{"formula": "Ba8Ti6O19(O2)", "sg": "Pm", "xc": "r2SCAN+U+rVV10", "net magnetic moment [μB/atom]": 0.00}